r²SCAN gives CrFeRh4Ga2 (space group P4/mmm, no. 123) an elastic stiffness constant C11 of 367 GPa, an elastic stiffness constant C12 of 111 GPa, an elastic stiffness constant C13 of 170 GPa, an elastic stiffness constant C33 of 306 GPa, an elastic stiffness constant C44 of 127 GPa and an elastic stiffness constant C66 of 68.3 GPa.
r²SCAN gives Y4Mg3Ni2 (space group P2/m, no. 10) an elastic stiffness constant C44 of 36.4 GPa, an elastic stiffness constant C55 of 33.3 GPa, an elastic stiffness constant C66 of 24.8 GPa, an elastic stiffness constant C15 of 1.9 GPa, an elastic stiffness constant C25 of 5.6 GPa and an elastic stiffness constant C35 of 0.1 GPa.
r²SCAN predicts that Pt11Al5 (space group P2/m, no. 10) has an elastic stiffness constant C46 of -11.0 GPa.
r²SCAN predicts that Zr2WSi2 (space group P4/mbm, no. 127) has an elastic stiffness constant C11 of 328 GPa, an elastic stiffness constant C12 of 134 GPa, an elastic stiffness constant C13 of 113 GPa, an elastic stiffness constant C33 of 263 GPa, an elastic stiffness constant C44 of 145 GPa and an elastic stiffness constant C66 of 123 GPa.
r²SCAN predicts that Zr3Cu3O (space group Fd-3m, no. 227) has an elastic stiffness constant C11 of 245 GPa, an elastic stiffness constant C12 of 110 GPa and an elastic stiffness constant C44 of 68.4 GPa.
r²SCAN+rVV10 predicts that C6H12N2O7P2 (space group P-1, no. 2) has an elastic stiffness constant C24 of 1.2 GPa, an elastic stiffness constant C25 of 2.1 GPa, an elastic stiffness constant C26 of -1.6 GPa, an elastic stiffness constant C34 of 0.5 GPa, an elastic stiffness constant C35 of 5.5 GPa and an elastic stiffness constant C36 of -1.9 GPa.
r²SCAN gives ScFeIn5 (space group P4/mmm) an elastic stiffness constant C11 of 120 GPa, an elastic stiffness constant C12 of 29.9 GPa, an elastic stiffness constant C13 of 50.7 GPa, an elastic stiffness constant C33 of 114 GPa, an elastic stiffness constant C44 of 32.1 GPa and an elastic stiffness constant C66 of 32.3 GPa.
r²SCAN gives Ta4MnFe3 (space group P4/mmm, no. 123) an elastic stiffness constant C11 of 382 GPa, an elastic stiffness constant C12 of 145 GPa, an elastic stiffness constant C13 of 141 GPa, an elastic stiffness constant C33 of 386 GPa, an elastic stiffness constant C44 of 82.1 GPa and an elastic stiffness constant C66 of 81.7 GPa.
r²SCAN+rVV10 gives CH3LiO3 (space group Pna2_1, no. 33) an elastic stiffness constant C44 of 5.2 GPa, an elastic stiffness constant C55 of 18.3 GPa and an elastic stiffness constant C66 of 4.9 GPa.
r²SCAN+rVV10 predicts that SrCaMgAsP (space group Cmc2_1, no. 36) has an elastic stiffness constant C44 of 32.9 GPa, an elastic stiffness constant C55 of 40.6 GPa and an elastic stiffness constant C66 of 44.7 GPa.
r²SCAN predicts that Cu2Ga2SeS3 (space group C2) has an elastic stiffness constant C44 of 50.5 GPa, an elastic stiffness constant C55 of 33.2 GPa, an elastic stiffness constant C66 of 52.1 GPa, an elastic stiffness constant C15 of -13.2 GPa, an elastic stiffness constant C25 of 0.4 GPa and an elastic stiffness constant C35 of 14.6 GPa.
r²SCAN+rVV10 predicts that Sr6RhPt (space group Amm2, no. 38) has an elastic stiffness constant C44 of 14.5 GPa, an elastic stiffness constant C55 of 8.8 GPa and an elastic stiffness constant C66 of 15.2 GPa.
r²SCAN gives La3BiSn4O14 (space group R-3m, no. 166) an elastic stiffness constant C11 of 282 GPa, an elastic stiffness constant C12 of 117 GPa, an elastic stiffness constant C13 of 116 GPa, an elastic stiffness constant C33 of 297 GPa, an elastic stiffness constant C44 of 82.4 GPa and an elastic stiffness constant C14 of 3.1 GPa.
r²SCAN+rVV10 gives La6As2Se3S (space group C2/m, no. 12) an elastic stiffness constant C46 of -12.1 GPa.
r²SCAN gives PdPt9Ga2 (space group P4/mmm, no. 123) an elastic stiffness constant C11 of 296 GPa, an elastic stiffness constant C12 of 216 GPa, an elastic stiffness constant C13 of 212 GPa, an elastic stiffness constant C33 of 313 GPa, an elastic stiffness constant C44 of 67.7 GPa and an elastic stiffness constant C66 of 81.8 GPa.
r²SCAN gives Ag2GeSiS4 (space group Pmn21) an elastic stiffness constant C11 of 113 GPa, an elastic stiffness constant C12 of 29.6 GPa, an elastic stiffness constant C13 of 36.3 GPa, an elastic stiffness constant C22 of 61.1 GPa, an elastic stiffness constant C23 of 25.9 GPa and an elastic stiffness constant C33 of 86.0 GPa.